According to HSE06 hybrid DFT, wurtzite-derived Mg$_2$PN$_3$ has a BTE-calculated a-axis lattice thermal conductivity κ$_L$ at T = 300 K at the HSE06 level of 23.51 W/m·K, a bb component of the lattice thermal conductivity tensor at 300 K (BTE with HSE06 force constants) of 29.48 W/m·K, a lattice thermal cond. κ$_{latt}$ ∥ c (T = 300 K, HSE06, Boltzmann eq.) of 32.97 W/m·K, a Λ at κ$_{cum}$/κ$_L$ = 0.5 (HSE06 phonon BTE, 300 K) of 106.0 nm, an average lattice thermal conductivity without isotope scattering at 300 K from the Boltzmann transport equation using HSE06 of 29.39 W/m·K and a Γ$_{4ph}$/Γ$_{total}$ of heat-carrying modes (300 K, BTE, HSE06) of 5.7 %.
At the HSE06 hybrid DFT level, Ag$_2$AlBS$_4$ [I$\bar{4}$, #82] shows a BTE-calculated a-axis lattice thermal conductivity κ$_L$ at T = 300 K at the HSE06 level of 1.47 W/m·K, a bb component of the lattice thermal conductivity tensor at 300 K (BTE with HSE06 force constants) of 1.47 W/m·K, a lattice thermal cond. κ$_{latt}$ ∥ c (T = 300 K, HSE06, Boltzmann eq.) of 1.34 W/m·K, a Λ at κ$_{cum}$/κ$_L$ = 0.5 (HSE06 phonon BTE, 300 K) of 13.1 nm, an average lattice thermal conductivity without isotope scattering at 300 K from the Boltzmann transport equation using HSE06 of 1.44 W/m·K and a Γ$_{4ph}$/Γ$_{total}$ of heat-carrying modes (300 K, BTE, HSE06) of 28.3 %.